{"compound": "KLiTiF6", "space_group": "P312, no. 149", "method": "DFT-r2SCAN", "mean phonon frequency (K) [cm-1]": 124, "mean phonon frequency (Li) [cm-1]": 340, "mean phonon frequency (Ti) [cm-1]": 361, "mean phonon frequency (F) [cm-1]": 287}
{"compound": "Sr3P2", "space_group": "I-42d, no. 122", "method": "r2SCAN+rVV10", "mean phonon frequency (Sr) [cm-1]": 110, "mean phonon frequency (P) [cm-1]": 201}
{"compound": "NaSm2IrO6", "space_group": "P2_1/c, no. 14", "method": "DFT-r2SCAN", "mean phonon frequency (Na) [cm-1]": 270, "mean phonon frequency (Sm) [cm-1]": 125, "mean phonon frequency (Ir) [cm-1]": 196, "mean phonon frequency (O) [cm-1]": 417}
{"compound": "HfZrO4", "space_group": "P-4m2, no. 115", "method": "DFT-r2SCAN", "mean phonon frequency (Hf) [cm-1]": 146, "mean phonon frequency (Zr) [cm-1]": 216, "mean phonon frequency (O) [cm-1]": 453}
{"compound": "defect wurtzite C2HN3", "method": "DFT-r2SCAN", "mean phonon frequency (C) [cm-1]": 931, "mean phonon frequency (H) [cm-1]": 1769, "mean phonon frequency (N) [cm-1]": 806}
{"compound": "goethite (FeO(OH))", "space_group": "Pnma, no. 62", "method": "r2SCAN+U", "mean phonon frequency (Fe) [cm-1]": 251, "mean phonon frequency (O) [cm-1]": 444, "mean phonon frequency (H) [cm-1]": 1659}
{"compound": "GeSi", "space_group": "P-6m2, no. 187", "method": "DFT-r2SCAN", "mean phonon frequency (Ge) [cm-1]": 190, "mean phonon frequency (Si) [cm-1]": 337}
{"compound": "SrLaGaO4", "space_group": "I4mm, no. 107", "method": "DFT-r2SCAN", "mean phonon frequency (Sr) [cm-1]": 149, "mean phonon frequency (La) [cm-1]": 132, "mean phonon frequency (Ga) [cm-1]": 244, "mean phonon frequency (O) [cm-1]": 372}
{"compound": "double perovskite Sr2CoNbO6", "space_group": "Fm-3m, no. 225", "method": "r2SCAN+U", "mean phonon frequency (Sr) [cm-1]": 132, "mean phonon frequency (Co) [cm-1]": 336, "mean phonon frequency (Nb) [cm-1]": 271, "mean phonon frequency (O) [cm-1]": 433}
{"compound": "PdPtTeO6", "space_group": "P-31c, no. 163", "method": "DFT-r2SCAN", "mean phonon frequency (Pd) [cm-1]": 152, "mean phonon frequency (Pt) [cm-1]": 203, "mean phonon frequency (Te) [cm-1]": 246, "mean phonon frequency (O) [cm-1]": 477}
{"compound": "MgGeB2O6", "space_group": "C2/c", "method": "DFT-r2SCAN", "mean phonon frequency (Mg) [cm-1]": 368, "mean phonon frequency (Ge) [cm-1]": 274, "mean phonon frequency (B) [cm-1]": 803, "mean phonon frequency (O) [cm-1]": 567}
{"compound": "CaZnOSe", "space_group": "P6_3mc, no. 186", "method": "DFT-r2SCAN", "mean phonon frequency (Ca) [cm-1]": 190, "mean phonon frequency (Zn) [cm-1]": 162, "mean phonon frequency (O) [cm-1]": 378, "mean phonon frequency (Se) [cm-1]": 150}